Simulation summary

cubic Al$_{2}$Hf$_{3}$N (P4$_{1}$32) was studied in DFT-r2SCAN, where its cohesive energy with SOC equals 5.92 eV per atom.

Within DFT-r2SCAN, rhombohedral ZnAuAgBa (R3m) is found to have an enthalpy of formation of -0.43 eV per atom.